DFT results

## La₃Au₃Bi₂SbH₃ (space group R3)
r²SCAN+D3(BJ)-ATM+SOC results
cell volume (hexagonal axes): 772.2 Å³
number of atoms in the cell: 36

## Mg2Cd3S5 (space group P3m1)
r²SCAN+rVV10 results
unit cell volume: 239.7 Å³
number of formula units Z: 1
volume per atom: 23.97 Å³

## NbSe₂ (space group P6₃/mmc)
PBE+D3(BJ) results
unit cell volume (Z = 2): 123.6 Å³

## NaO₂F₂ (space group C2/m)
LDA results
cell volume (10 atoms): 114.8 Å³
volume per atom: 11.48 Å³

## Ni₈Ru (space group I4/mmm)
r2SCAN results
unit-cell volume (18 atoms): 197.8 Å³

## Na2GeO3 (space group Cmc21)
r2SCAN results
volume of the conventional unit cell: 328.9 Å³
number of atoms in the cell: 24

## FeB-type YCu (space group Pnma)
PBEsol results
conventional cell volume (Z = 4): 165.8 Å³

## Mg₃CdTe₈ (space group R3̄)
HSEsol results
unit cell volume (hexagonal axes): 1037 Å³
number of formula units Z: 3

## EuYPb₆ (space group P4/mmm)
r2SCAN results
unit-cell volume: 234.4 Å³
number of atoms in the cell: 8
volume per atom: 29.30 Å³

## Ba₂LaTaO₆ (space group C2/m)
HSE06 results
conventional cell volume: 321.9 Å³
number of formula units Z: 2

## GaNbO₄ (space group I4̄m2)
r2SCAN results
volume of the conventional unit cell: 146.0 Å³
number of atoms in the cell: 12
volume per atom: 12.17 Å³

## ZrAgGa2 (space group P4/mmm)
rSCAN results
cell volume V: 69.66 Å³
number of atoms in the cell: 4